| formula | symmetry | theory | result |
|---|---|---|---|
| Sc₃CoGa₃ | C2/m | r2SCAN | n(Sc 3d) per atom summed over filled states 1.7; normalized first moment of the occupied Sc 3d projected density of states about EF -1.54 eV; n(Co 3d) per atom summed over filled states 7.8; normalized first moment of the occupied Co 3d projected density of states about EF -1.87 eV; n(Ga 4s) per atom summed over filled states 1.2; normalized first moment of the occupied Ga 4s projected density of states about EF -6.55 eV |
| VFe₁₄Al | Cmmm | r2SCAN | n(V 3d) per atom summed over filled states 3.9; normalized first moment of the occupied V 3d projected density of states about EF -2.58 eV; n(Fe 3d) per atom summed over filled states 6.8; normalized first moment of the occupied Fe 3d projected density of states about EF -2.45 eV; n(Al 3p) per atom summed over filled states 2.8; normalized first moment of the occupied Al 3p projected density of states about EF -3.77 eV |
| Ni₄Pt₂Ga | P1 | r2SCAN | n(Ga 4p) per atom summed over filled states 2.6; normalized first moment of the occupied Ga 4p projected density of states about EF -4.55 eV |
| Ca₃Pt₈Ge | R3m | r2SCAN | n(Pt 5d) per atom summed over filled states 9.1; normalized first moment of the occupied Pt 5d projected density of states about EF -3.32 eV; n(Ge 4s) per atom summed over filled states 1.8; normalized first moment of the occupied Ge 4s projected density of states about EF -8.21 eV; n(Ge 4p) per atom summed over filled states 2.7; normalized first moment of the occupied Ge 4p projected density of states about EF -3.85 eV |